Crystal, Space group, Method, net magnetization [μB per atom]
IrSi3, P6_3mc, revTPSS, 0.00